Simulation summary

When chalcopyrite cadmium silicon diarsenide in I-42d, #122 is calculated with SCAN+rVV10, the cell volume (Z = 4) is 378.1 Å³.
We ran SevenNet-l3i5 (machine-learned potential) on orthorhombic Hf1 O8 Si3 in Immm, #71 and found that its conventional cell volume (24 atoms) is 221.1 Å³.
We ran PET-OMat-S (machine-learned potential) on monoclinic palladium platinum cobalt oxide PdPt2Co3O6 in C2/m, #12 and found that its unit-cell volume (24 atoms) is 251.7 Å³.
When orthorhombic Ga2 P1 Sb1 in Pmc21, #26 is calculated with HSE06 hybrid DFT, the unit cell volume is 194.4 Å³ and the number of formula units Z is 2.
We ran r2SCAN meta-GGA on tetragonal lanthanum nickel silicide La2Ni2Si in I4/mmm, #139 and found that its unit-cell volume (10 atoms) is 213.2 Å³.
When HfZrRh2As2 in R3m is calculated with LAK, the unit cell volume (hexagonal axes) is 344.6 Å³ and the number of formula units Z is 3.
When hexagonal Cu1 La2 O2 P1 in P63/mmc, #194 is calculated with DFT (PBE), the volume of the conventional unit cell is 216.5 Å³ and the number of atoms in the cell is 12.
We ran r2SCAN meta-GGA on monoclinic lanthanum silver bismuth sulfide LaAg2BiS4 in P2/m, #10 and found that its unit cell volume (Z = 1) is 182.6 Å³.
When orthorhombic Cs-Mg-Zn-Bi compound CsMgZn3Bi3 in Pmm2, #25 is calculated with r2SCAN meta-GGA, the unit cell volume is 245.9 Å³ and the number of atoms in the cell is 8.
When tetragonal Hf1 S1 Si1 in P4/nmm, #129 is calculated with PET-OMat-S (machine-learned potential), the unit cell volume (6 atoms) is 100.3 Å³.
When DyTh2 in P-3m1 is calculated with r2SCAN+D4, the volume of the conventional unit cell (Z = 1) is 95.10 Å³ and the volume per atom is 31.70 Å³.
When tetragonal niobium selenide Nb5Se4 in I4/m, #87 is calculated with r2SCAN meta-GGA, the unit cell volume (18 atoms) is 340.9 Å³ and the volume per atom is 18.94 Å³.
We ran DFT (PBEsol) on rhombohedral S1 Se1 Sn1 Zn1 in R3m, #160 and found that its cell volume V (hexagonal axes) is 324.5 Å³ and its number of formula units Z is 3.
We ran DFT (PBEsol) on Nb4InC2Se in P-6m2 and found that its cell volume (Z = 1) is 119.1 Å³.
When orthorhombic cesium thallium copper bromide CsTlCu2Br4 in I222, #23 is calculated with HSE06 hybrid DFT, the cell volume V is 598.3 Å³ and the number of atoms in the cell is 16.
We ran r2SCAN meta-GGA on tetragonal yttrium iridium rhodium carbide YIrRh2C in P4/mmm, #123 and found that its unit cell volume (Z = 1) is 72.30 Å³ and its volume per atom is 14.46 Å³.